compound	space group	theory	mean interband ε2 from 800 to 2500 nm
Ti2Mn2Ir2GaGe	#115	r²SCAN	31